Task: estimate the DFT-r2SCAN result for YMg2Cr3S8 (space group R-3m) (at T = 600 K).
Answer: lattice thermal conductivity κL of an individual 100 nm crystallite along the a axis 3.5 W/m·K, b-axis lattice thermal conductivity of a single 100 nm grain 3.5 W/m·K and lattice contribution to the thermal conductivity along c within one grain of size 100 nm 3.6 W/m·K

Task: estimate the r2SCAN+U result for Co2(OH)3Cl (space group C2/m) (at T = 300 K).
Answer: lattice thermal conductivity κL of an individual 100 nm crystallite along the a axis 3.9 W/m·K, b-axis lattice thermal conductivity of a single 100 nm grain 2.9 W/m·K and lattice contribution to the thermal conductivity along c within one grain of size 100 nm 3.5 W/m·K

Task: estimate the r2SCAN+U result for Ca2TaWO6 (space group P2_1/c) (at T = 300 K).
Answer: lattice thermal conductivity κL of an individual 100 nm crystallite along the a axis 4.4 W/m·K, b-axis lattice thermal conductivity of a single 100 nm grain 4.3 W/m·K and lattice contribution to the thermal conductivity along c within one grain of size 100 nm 4.1 W/m·K

Task: estimate the r2SCAN+rVV10 result for SrGaAs (space group Pnma) (at 300 K) (remark: metallic, and in good metals electrons carry most of the heat; the lattice part leaves out scattering by electrons, so may be too high).
Answer: lattice thermal conductivity κL of an individual 100 nm crystallite along the a axis 2.2 W/m·K, b-axis lattice thermal conductivity of a single 100 nm grain 3.2 W/m·K and lattice contribution to the thermal conductivity along c within one grain of size 100 nm 1.6 W/m·K